HoPt$_2$ intermetallic (Fd$\bar{3}$m) | r²SCANh | formation energy from the elements -1.25 eV/atom
InNb$_6$Te$_8$ (indium niobium telluride) (P$\bar{6}$) | DFT-r2SCAN | formation energy from the elements -0.51 eV/atom
CoSnF$_6$ (cobalt tin fluoride) (R$\bar{3}$) | r²SCAN+U | formation energy from the elements -2.61 eV/atom
barium plumbate (Imma) | DFT-r2SCAN | formation energy from the elements -1.92 eV/atom
Nb$_2$IrPt$_5$ intermetallic (I4/mmm) | AM05 | formation energy from the elements -0.53 eV/atom
scandium oxybromide (Imma) | MACE-MPA-0+D3(BJ) (machine-learned potential) | formation energy from the elements -2.91 eV/atom
TiRu$_4$Al$_3$ intermetallic (P4/mmm) | DFT (LDA) (remark: doubtful: it includes the strain energy of another functional's geometry) | formation energy from the elements -0.68 eV/atom
Fe$_2$Ni$_3$Au intermetallic (P4/mmm) | MS-PBEl (remark: doubtful: it includes the strain energy of another functional's geometry) | formation energy from the elements -0.01 eV/atom
Y2ZnB2 (Cmmm) | DFT-r2SCAN | formation energy from the elements -0.47 eV/atom
Nd$_4$O$_4$Se$_3$ (Amm2) | DFT-r2SCAN | formation energy from the elements -3.02 eV/atom
SrIr$_2$Si$_2$ (strontium iridium silicide) (I4/mmm) | DFT-r2SCAN | formation energy from the elements -0.96 eV/atom
TaVO$_5$ (tantalum vanadium oxide) (Pnma) | DFT-r2SCAN | formation energy from the elements -2.83 eV/atom
Hf$_2$CoP$_2$ (hafnium cobalt phosphide) (P6$_3$/mmc) | DFT-r2SCAN | formation energy from the elements -1.17 eV/atom
NiS$_5$Si$_2$ (Cmcm) | r²SCAN+rVV10 | formation energy from the elements -0.67 eV/atom
Ni9GaGe2 (P4/mmm) | DFT-r2SCAN | formation energy from the elements -0.26 eV/atom
TiMoN$_2$ (titanium molybdenum nitride) (P6$_3$/mmc) | DFT-r2SCAN | formation energy from the elements -1.12 eV/atom
FLuTe (R$\bar{3}$m) | PET-MAD-S 1.6 (machine-learned potential) | formation energy from the elements -2.76 eV/atom
aluminium chloride (R$\bar{3}$) | r²SCAN+rVV10 | formation energy from the elements -1.86 eV/atom [experiment: AlCl3 (hexagonal): formation enthalpy = -704.2 kJ/mol, or -1.825 eV/atom (298 K)]
V$_2$Ru intermetallic (P$\bar{3}$m1) | DFT-r2SCAN | formation energy from the elements -0.37 eV/atom
ordered TaW$_{0.5}$Mo$_{0.5}$P$_2$ (P$\bar{6}$m2) | SevenNet-l3i5 (machine-learned potential) | formation energy from the elements -0.83 eV/atom
CaMgCoF$_6$ (calcium magnesium cobalt fluoride) (P$\bar{3}$1c) | r²SCAN+U | formation energy from the elements -3.46 eV/atom
Ag$_3$F$_3$O$_3$Se (R3) | r²SCAN+rVV10 | formation energy from the elements -0.87 eV/atom
TiNbCu$_4$ intermetallic (Immm) | DFT-r2SCAN | formation energy from the elements -0.07 eV/atom
Y$_5$PdAu$_4$ intermetallic (P4/mmm) | DFT-r2SCAN | formation energy from the elements -0.91 eV/atom